KBiGeS₄ [P2₁/c, monoclinic] by r2SCAN+rVV10 -> isochoric heat capacity (50 K) 60.2 J/(mol K), isochoric heat capacity (100 K) 107.8 J/(mol K), isochoric heat capacity (200 K) 147.0 J/(mol K), isochoric heat capacity (298 K) 160.3 J/(mol K), isochoric heat capacity (600 K) 170.8 J/(mol K), isochoric heat capacity (1000 K) 172.9 J/(mol K)
SrLaAsSe [R3m, rhombohedral] by r2SCAN+rVV10 -> isochoric heat capacity (50 K) 41.6 J/(mol K), isochoric heat capacity (100 K) 76.8 J/(mol K), isochoric heat capacity (200 K) 93.2 J/(mol K), isochoric heat capacity (298 K) 96.8 J/(mol K), isochoric heat capacity (600 K) 99.2 J/(mol K), isochoric heat capacity (1000 K) 99.6 J/(mol K)
LiH₂C₅O₄ [P1̄, triclinic] by r²SCAN -> isochoric heat capacity (50 K) 25 J/(mol K), isochoric heat capacity (100 K) 54 J/(mol K), isochoric heat capacity (200 K) 100 J/(mol K), isochoric heat capacity (298 K) 137 J/(mol K), isochoric heat capacity (600 K) 210 J/(mol K), isochoric heat capacity (1000 K) 253 J/(mol K)
Rb₂CuCr₄O₁₄·2H₂O [P1̄, triclinic] by r²SCAN -> isochoric heat capacity (50 K) 135 J/(mol K), isochoric heat capacity (100 K) 240 J/(mol K), isochoric heat capacity (200 K) 370 J/(mol K), isochoric heat capacity (298 K) 448 J/(mol K), isochoric heat capacity (600 K) 564 J/(mol K), isochoric heat capacity (1000 K) 613 J/(mol K)
ZrTiS₄ [C2/m, monoclinic] by r2SCAN+rVV10 -> isochoric heat capacity (50 K) 28.2 J/(mol K), isochoric heat capacity (100 K) 71.4 J/(mol K), isochoric heat capacity (200 K) 118.8 J/(mol K), isochoric heat capacity (298 K) 134.4 J/(mol K), isochoric heat capacity (600 K) 145.8 J/(mol K), isochoric heat capacity (1000 K) 148.2 J/(mol K)
indium(III) selenide (In₂Se₃) [R3̄c, rhombohedral] by r2SCAN+rVV10 -> isochoric heat capacity (50 K) 51.5 J/(mol K), isochoric heat capacity (100 K) 93.0 J/(mol K), isochoric heat capacity (200 K) 115.0 J/(mol K), isochoric heat capacity (298 K) 120.0 J/(mol K), isochoric heat capacity (600 K) 123.5 J/(mol K), isochoric heat capacity (1000 K) 124.5 J/(mol K); vs expt.: In2Se3 (phase not stated): heat capacity = 126 J/(mol K)
Li₄Ta₃NbO₁₂ [R3, rhombohedral] by r²SCAN -> isochoric heat capacity (50 K) 42 J/(mol K), isochoric heat capacity (100 K) 136 J/(mol K), isochoric heat capacity (200 K) 294 J/(mol K), isochoric heat capacity (298 K) 376 J/(mol K), isochoric heat capacity (600 K) 460 J/(mol K), isochoric heat capacity (1000 K) 484 J/(mol K)
RbLi(NH₂)₂ [Pnma, orthorhombic] by r2SCAN+rVV10 -> isochoric heat capacity (50 K) 25.6 J/(mol K), isochoric heat capacity (100 K) 55.2 J/(mol K), isochoric heat capacity (200 K) 96.8 J/(mol K), isochoric heat capacity (298 K) 118.4 J/(mol K), isochoric heat capacity (600 K) 146.4 J/(mol K), isochoric heat capacity (1000 K) 163.2 J/(mol K)
Lu2GeO5 [Pnma] by r²SCAN -> isochoric heat capacity (50 K) 24.8 J/(mol K), isochoric heat capacity (100 K) 64.0 J/(mol K), isochoric heat capacity (200 K) 121.6 J/(mol K), isochoric heat capacity (298 K) 152.8 J/(mol K), isochoric heat capacity (600 K) 184.8 J/(mol K), isochoric heat capacity (1000 K) 193.6 J/(mol K)
In₃SnO₆ [R3̄, rhombohedral] by r²SCAN -> isochoric heat capacity (50 K) 36 J/(mol K), isochoric heat capacity (100 K) 96 J/(mol K), isochoric heat capacity (200 K) 174 J/(mol K), isochoric heat capacity (298 K) 208 J/(mol K), isochoric heat capacity (600 K) 238 J/(mol K), isochoric heat capacity (1000 K) 245 J/(mol K)
CaCuP2O7 [P21/c] by r²SCAN -> isochoric heat capacity (50 K) 25 J/(mol K), isochoric heat capacity (100 K) 75 J/(mol K), isochoric heat capacity (200 K) 141 J/(mol K), isochoric heat capacity (298 K) 180 J/(mol K), isochoric heat capacity (600 K) 238 J/(mol K), isochoric heat capacity (1000 K) 260 J/(mol K)
BiNiSbO₆ [P4₂nm, tetragonal] by r2SCAN+U -> isochoric heat capacity (50 K) 22.5 J/(mol K), isochoric heat capacity (100 K) 68.4 J/(mol K), isochoric heat capacity (200 K) 133.2 J/(mol K), isochoric heat capacity (298 K) 170.1 J/(mol K), isochoric heat capacity (600 K) 207.9 J/(mol K), isochoric heat capacity (1000 K) 217.8 J/(mol K)
vaterite-type gadolinium borate (GdBO3) [C2/c, monoclinic] by r²SCAN -> isochoric heat capacity (50 K) 11.0 J/(mol K), isochoric heat capacity (100 K) 30.5 J/(mol K), isochoric heat capacity (200 K) 59.5 J/(mol K), isochoric heat capacity (298 K) 79.5 J/(mol K), isochoric heat capacity (600 K) 107.5 J/(mol K), isochoric heat capacity (1000 K) 118.0 J/(mol K)
lithium cuprate (Li₂CuO₂) [Immm, orthorhombic] by r²SCAN -> isochoric heat capacity (50 K) 7.5 J/(mol K), isochoric heat capacity (100 K) 26.5 J/(mol K), isochoric heat capacity (200 K) 68.0 J/(mol K), isochoric heat capacity (298 K) 91.5 J/(mol K), isochoric heat capacity (600 K) 115.0 J/(mol K), isochoric heat capacity (1000 K) 121.0 J/(mol K)
PdAuF₆ [P2₁/c, monoclinic] by r2SCAN+rVV10 -> isochoric heat capacity (50 K) 42.4 J/(mol K), isochoric heat capacity (100 K) 87.2 J/(mol K), isochoric heat capacity (200 K) 141.6 J/(mol K), isochoric heat capacity (298 K) 166.4 J/(mol K), isochoric heat capacity (600 K) 189.6 J/(mol K), isochoric heat capacity (1000 K) 196.0 J/(mol K)
Ba₄Mg(CN₂)₄F₂ [P2₁/c, monoclinic] by r²SCAN -> isochoric heat capacity (50 K) 87 J/(mol K), isochoric heat capacity (100 K) 196 J/(mol K), isochoric heat capacity (200 K) 300 J/(mol K), isochoric heat capacity (298 K) 348 J/(mol K), isochoric heat capacity (600 K) 408 J/(mol K), isochoric heat capacity (1000 K) 441 J/(mol K)
YAuO3 [P21/m] by r²SCAN -> isochoric heat capacity (50 K) 17.0 J/(mol K), isochoric heat capacity (100 K) 42.0 J/(mol K), isochoric heat capacity (200 K) 78.0 J/(mol K), isochoric heat capacity (298 K) 97.5 J/(mol K), isochoric heat capacity (600 K) 116.5 J/(mol K), isochoric heat capacity (1000 K) 121.5 J/(mol K)
AgCuHgSiSe₄ [I4̄, tetragonal] by r²SCAN -> isochoric heat capacity (50 K) 84.0 J/(mol K), isochoric heat capacity (100 K) 138.4 J/(mol K), isochoric heat capacity (200 K) 176.0 J/(mol K), isochoric heat capacity (298 K) 188.0 J/(mol K), isochoric heat capacity (600 K) 196.8 J/(mol K), isochoric heat capacity (1000 K) 198.4 J/(mol K)
SrBiVO₅ [P1̄, triclinic] by r²SCAN -> isochoric heat capacity (50 K) 37.6 J/(mol K), isochoric heat capacity (100 K) 81.6 J/(mol K), isochoric heat capacity (200 K) 131.2 J/(mol K), isochoric heat capacity (298 K) 156.0 J/(mol K), isochoric heat capacity (600 K) 184.8 J/(mol K), isochoric heat capacity (1000 K) 193.6 J/(mol K)
stannite-type CuZn₂InSe₄ by r²SCAN -> isochoric heat capacity (50 K) 72.0 J/(mol K), isochoric heat capacity (100 K) 137.6 J/(mol K), isochoric heat capacity (200 K) 180.0 J/(mol K), isochoric heat capacity (298 K) 190.4 J/(mol K), isochoric heat capacity (600 K) 196.8 J/(mol K), isochoric heat capacity (1000 K) 198.4 J/(mol K)
BaSm₂S₄ [Pnma, orthorhombic] by r2SCAN+rVV10 -> isochoric heat capacity (50 K) 52.5 J/(mol K), isochoric heat capacity (100 K) 109.2 J/(mol K), isochoric heat capacity (200 K) 151.9 J/(mol K), isochoric heat capacity (298 K) 163.8 J/(mol K), isochoric heat capacity (600 K) 171.5 J/(mol K), isochoric heat capacity (1000 K) 173.6 J/(mol K)
Ag₂GaBS₄ [I4̄, tetragonal] by r²SCAN -> isochoric heat capacity (50 K) 55.2 J/(mol K), isochoric heat capacity (100 K) 97.6 J/(mol K), isochoric heat capacity (200 K) 148.8 J/(mol K), isochoric heat capacity (298 K) 171.2 J/(mol K), isochoric heat capacity (600 K) 191.2 J/(mol K), isochoric heat capacity (1000 K) 196.0 J/(mol K)
nalipoite (NaLi₂PO₄) by r²SCAN -> isochoric heat capacity (50 K) 16.0 J/(mol K), isochoric heat capacity (100 K) 48.8 J/(mol K), isochoric heat capacity (200 K) 102.4 J/(mol K), isochoric heat capacity (298 K) 134.4 J/(mol K), isochoric heat capacity (600 K) 176.0 J/(mol K), isochoric heat capacity (1000 K) 189.6 J/(mol K)
Bi₂Ge₃Se₆ [R3m, rhombohedral] by r2SCAN+rVV10 -> isochoric heat capacity (50 K) 132 J/(mol K), isochoric heat capacity (100 K) 218 J/(mol K), isochoric heat capacity (200 K) 257 J/(mol K), isochoric heat capacity (298 K) 266 J/(mol K), isochoric heat capacity (600 K) 273 J/(mol K), isochoric heat capacity (1000 K) 274 J/(mol K)
Ba3LaS4 [P2/c] by r2SCAN+rVV10 -> isochoric heat capacity (50 K) 72.0 J/(mol K), isochoric heat capacity (100 K) 139.2 J/(mol K), isochoric heat capacity (200 K) 180.0 J/(mol K), isochoric heat capacity (298 K) 190.4 J/(mol K), isochoric heat capacity (600 K) 197.6 J/(mol K), isochoric heat capacity (1000 K) 198.4 J/(mol K)
RbEr₂Cu₃S₅ [Cmcm, orthorhombic] by r²SCAN -> isochoric heat capacity (50 K) 96 J/(mol K), isochoric heat capacity (100 K) 174 J/(mol K), isochoric heat capacity (200 K) 238 J/(mol K), isochoric heat capacity (298 K) 256 J/(mol K), isochoric heat capacity (600 K) 270 J/(mol K), isochoric heat capacity (1000 K) 273 J/(mol K)
ScGaO₃ [C2/c, monoclinic] by r²SCAN -> isochoric heat capacity (50 K) 9.5 J/(mol K), isochoric heat capacity (100 K) 33.0 J/(mol K), isochoric heat capacity (200 K) 71.0 J/(mol K), isochoric heat capacity (298 K) 92.5 J/(mol K), isochoric heat capacity (600 K) 114.5 J/(mol K), isochoric heat capacity (1000 K) 121.0 J/(mol K)
titanium trialuminide (TiAl₃) [I4/mmm, tetragonal] by r²SCAN -> isochoric heat capacity (50 K) 6.4 J/(mol K), isochoric heat capacity (100 K) 35.6 J/(mol K), isochoric heat capacity (200 K) 73.6 J/(mol K), isochoric heat capacity (298 K) 86.4 J/(mol K), isochoric heat capacity (600 K) 96.4 J/(mol K), isochoric heat capacity (1000 K) 98.4 J/(mol K)
Sc₃ZrO₆ [P2₁/m, monoclinic] by r²SCAN -> isochoric heat capacity (50 K) 13 J/(mol K), isochoric heat capacity (100 K) 59 J/(mol K), isochoric heat capacity (200 K) 146 J/(mol K), isochoric heat capacity (298 K) 191 J/(mol K), isochoric heat capacity (600 K) 232 J/(mol K), isochoric heat capacity (1000 K) 243 J/(mol K)
ZnBeTe₂ [Cm, monoclinic] by r2SCAN+rVV10 -> isochoric heat capacity (50 K) 32.8 J/(mol K), isochoric heat capacity (100 K) 58.8 J/(mol K), isochoric heat capacity (200 K) 81.6 J/(mol K), isochoric heat capacity (298 K) 90.0 J/(mol K), isochoric heat capacity (600 K) 97.2 J/(mol K), isochoric heat capacity (1000 K) 98.8 J/(mol K)
TlCuZrSe3 [Cmcm] by r²SCAN -> isochoric heat capacity (50 K) 68.4 J/(mol K), isochoric heat capacity (100 K) 114.0 J/(mol K), isochoric heat capacity (200 K) 138.6 J/(mol K), isochoric heat capacity (298 K) 144.6 J/(mol K), isochoric heat capacity (600 K) 148.2 J/(mol K), isochoric heat capacity (1000 K) 149.4 J/(mol K)
C₄H₄CuN₄O₆ [Pmna, orthorhombic] by r2SCAN+rVV10 -> isochoric heat capacity (50 K) 63 J/(mol K), isochoric heat capacity (100 K) 118 J/(mol K), isochoric heat capacity (200 K) 175 J/(mol K), isochoric heat capacity (298 K) 224 J/(mol K), isochoric heat capacity (600 K) 334 J/(mol K), isochoric heat capacity (1000 K) 399 J/(mol K)